[PBEsol] AuAgK2H6 in I4/mmm, #139: unit cell volume (20 atoms) = 269.5 Å³
[r²SCAN] AgRh in P3m1, #156: cell volume V (4 atoms) = 61.56 Å³, volume per atom = 15.39 Å³
[HSE06] CaCdZnSi2 in I-4m2: cell volume (10 atoms) = 200.9 Å³
[r²SCAN] CaPd3Al2 in P6/mmm: unit cell volume (Z = 1) = 106.4 Å³, volume per atom = 17.74 Å³
[PBE] AlIn2P3 in P3m1, #156: cell volume (6 atoms) = 146.4 Å³
[HSE06] W: conventional cell volume = 31.65 Å³, number of atoms in the cell = 2
[r²SCAN] BiSbS3 in Pnma, #62: unit cell volume (20 atoms) = 523.0 Å³
[r²SCAN+rVV10] SnBiTe in P4/nmm, #129: unit cell volume = 191.9 Å³, number of formula units Z = 2
[PBEsol] KB3S5 in P1, #1: unit cell volume (Z = 1) = 183.2 Å³
[MACE-MPA-0 (machine-learned potential)] Ni2NpGe2 in I4/mmm, #139 (remark: not the ground state): unit cell volume (10 atoms) = 162.5 Å³
[r²SCAN] BaLi2GeS4 in I-42m, #121: cell volume = 361.8 Å³, number of atoms in the cell = 16, volume per atom = 22.61 Å³
[r²SCAN] orthorhombic Ba2SiO4 in Pnma: cell volume = 448.0 Å³, number of formula units Z = 4, volume per atom = 16.00 Å³
[r²SCAN+rVV10] Al2Lu6C in Fm-3m, #225: unit cell volume (36 atoms) = 807.5 Å³
[r²SCAN] Cu5Sn in Cmmm: unit cell volume = 157.8 Å³, number of formula units Z = 2, volume per atom = 13.15 Å³
[PET-OMAD-S (machine-learned potential)] m-ZrO2: unit cell volume (12 atoms) = 139.3 Å³
[PET-OMat-S (machine-learned potential)] InIrFeHf in F-43m, #216: unit cell volume = 260.8 Å³, number of formula units Z = 4
[r²SCAN-L] In5NAs4 in I4/mmm, #139: cell volume V (Z = 2) = 430.9 Å³
[HISS] ordered Ta0.5Nb0.5As in Pc, #7: conventional cell volume = 136.3 Å³, number of atoms in the cell = 8
[PBEsol] ordered Ta0.5Nb0.5WO4 in Cmm2, #35: volume of the unit cell (24 atoms) = 273.8 Å³, volume per atom = 11.41 Å³
[rev-vdW-DF2] Si4GeSSe9 in Cm: unit cell volume = 650.1 Å³, number of formula units Z = 2
[MACE-MPA-0+D3(BJ) (machine-learned potential)] BiHg2K2Sb in P-6m2, #187 (remark: doubtful: it relaxed to a cell whose proportions differ from the given one's by over 8%): unit-cell volume (Z = 1) = 197.9 Å³
[r²SCANh] BiKFr2H2F4 in I4/mmm, #139: unit cell volume (20 atoms) = 447.6 Å³
[r²SCAN] In3La3Si in Imm2, #44: volume of the unit cell (14 atoms) = 419.2 Å³, volume per atom = 29.94 Å³
[r²SCAN] ordered Sr0.5Ca0.5NbO3 in Pmn21, #31: volume of the unit cell (20 atoms) = 253.6 Å³
[PBEsol] TaP in I41md, #109: cell volume V (Z = 4) = 123.7 Å³
[MACE-MPA-0 (machine-learned potential)] ZrY2MgN4 in I-42m, #121: unit cell volume (16 atoms) = 265.6 Å³
[LDA] Sr2Ti2Bi2OF2 in I4/mmm: conventional cell volume (Z = 2) = 347.2 Å³
[SevenNet-l3i5 (machine-learned potential)] Co4NiSn10 in I4/mmm: cell volume V (Z = 2) = 615.4 Å³
[PBE] Ni2IrPtSi2 in P3m1, #156: unit cell volume = 79.56 Å³, number of formula units Z = 1
[r²SCAN] Zn2PdSr in R3m, #160: unit cell volume (hexagonal axes) = 270.3 Å³, number of atoms in the cell = 12
[PBEsol] Bi2CuCs5 in R-3m, #166: unit-cell volume (hexagonal axes, Z = 3) = 1069 Å³
[PBE] Al4In3P4As3 in R3m, #160: volume of the unit cell (hexagonal axes, 42 atoms) = 1020 Å³